Simulation summary

At the r2SCAN+rVV10 level, amorphous Al56Hf44 oxynitride with 13% N (remark: a learned potential made the glass; this method failed its lab check; its conductivities tend to be low) shows a 600 K thermal conductivity by the Allen-Feldman (AF) method of 1.11 W/m-K.

At the r2SCAN+rVV10 level, amorphous 80.2ZrO$_{2}$–19.8Ta$_{2}$O$_{5}$ (mol%) (remark: a learned potential made the glass; this method failed its lab check; its conductivities tend to be low) shows a 600 K thermal conductivity by the Allen-Feldman (AF) method of 1.08 W/m-K.

At the r2SCAN+rVV10 level, amorphous 68SiO$_{2}$–26CaO–6MgO (mol%) (remark: a learned potential made the glass; this method failed its lab check; its conductivities tend to be low) shows a 600 K thermal conductivity by the Allen-Feldman (AF) method of 1.02 W/m-K.

According to r2SCAN+rVV10, amorphous 70Ta$_{2}$O$_{5}$–30La$_{2}$O$_{3}$ (mol%) (remark: a learned potential made the glass; this method failed its lab check; its conductivities tend to be low) has a 100 K thermal conductivity by the Allen-Feldman (AF) method of 0.371 W/m-K, a 150 K thermal conductivity by the Allen-Feldman (AF) method of 0.492 W/m-K, a 200 K thermal conductivity by the Allen-Feldman (AF) method of 0.580 W/m-K, a 250 K thermal conductivity by the Allen-Feldman (AF) method of 0.644 W/m-K, a 400 K thermal conductivity by the Allen-Feldman (AF) method of 0.750 W/m-K and a 500 K thermal conductivity by the Allen-Feldman (AF) method of 0.784 W/m-K.

According to r2SCAN+rVV10, amorphous Zr63Al22Si8Hf7 oxide (remark: a learned potential made the glass; this method failed its lab check; its conductivities tend to be low) has a 600 K thermal conductivity by the Allen-Feldman (AF) method of 1.18 W/m-K.

According to r2SCAN+rVV10, amorphous 39.9La$_{2}$O$_{3}$–60.1ZrO$_{2}$ (mol%) (remark: a learned potential made the glass; this method failed its lab check; its conductivities tend to be low) has a 600 K thermal conductivity by the Allen-Feldman (AF) method of 0.876 W/m-K.

At the r2SCAN+rVV10 level, amorphous Sn29Zn29In28Ge14 oxide (remark: a learned potential made the glass; this method failed its lab check; its conductivities tend to be low) shows a 100 K thermal conductivity by the Allen-Feldman (AF) method of 0.428 W/m-K, a 150 K thermal conductivity by the Allen-Feldman (AF) method of 0.555 W/m-K, a 200 K thermal conductivity by the Allen-Feldman (AF) method of 0.640 W/m-K, a 250 K thermal conductivity by the Allen-Feldman (AF) method of 0.699 W/m-K, a 400 K thermal conductivity by the Allen-Feldman (AF) method of 0.790 W/m-K and a 500 K thermal conductivity by the Allen-Feldman (AF) method of 0.818 W/m-K.

According to r2SCAN+rVV10, amorphous C$_{55}$H$_{33}$Si$_{12}$ (ρ = 2.372 g/cm³) (remark: a learned potential made the glass; the glass is under strong stress; this method failed its lab check; its conductivities tend to be low) has a 600 K thermal conductivity by the Allen-Feldman (AF) method of 1.43 W/m-K.

At the r2SCAN+rVV10 level, amorphous Ge$_{35}$Sb$_{35}$Se$_{30}$ (remark: a learned potential made the glass; this method failed its lab check; its conductivities tend to be low) shows a 600 K thermal conductivity by the Allen-Feldman (AF) method of 0.181 W/m-K.

At the r2SCAN+rVV10 level, amorphous Ge$_{32}$Sb$_{29}$Te$_{29}$Se$_{10}$ (remark: a learned potential made the glass; this method failed its lab check; its conductivities tend to be low) shows a 100 K thermal conductivity by the Allen-Feldman (AF) method of 0.151 W/m-K, a 150 K thermal conductivity by the Allen-Feldman (AF) method of 0.158 W/m-K, a 200 K thermal conductivity by the Allen-Feldman (AF) method of 0.161 W/m-K, a 250 K thermal conductivity by the Allen-Feldman (AF) method of 0.162 W/m-K, a 400 K thermal conductivity by the Allen-Feldman (AF) method of 0.164 W/m-K and a 500 K thermal conductivity by the Allen-Feldman (AF) method of 0.164 W/m-K.

According to r2SCAN+rVV10, amorphous Sb20Ag15Ge15Se50 (remark: a learned potential made the glass; this method failed its lab check; its conductivities tend to be low) has a 600 K thermal conductivity by the Allen-Feldman (AF) method of 0.184 W/m-K.

According to r2SCAN+rVV10, amorphous 61.3Al$_{2}$O$_{3}$–12.6P$_{2}$O$_{5}$–19.8SiO$_{2}$–6.3B$_{2}$O$_{3}$ (mol%) (remark: a learned potential made the glass; this method failed its lab check; its conductivities tend to be low) has a 100 K thermal conductivity by the Allen-Feldman (AF) method of 0.466 W/m-K, a 150 K thermal conductivity by the Allen-Feldman (AF) method of 0.693 W/m-K, a 200 K thermal conductivity by the Allen-Feldman (AF) method of 0.861 W/m-K, a 250 K thermal conductivity by the Allen-Feldman (AF) method of 0.983 W/m-K, a 400 K thermal conductivity by the Allen-Feldman (AF) method of 1.19 W/m-K and a 500 K thermal conductivity by the Allen-Feldman (AF) method of 1.26 W/m-K.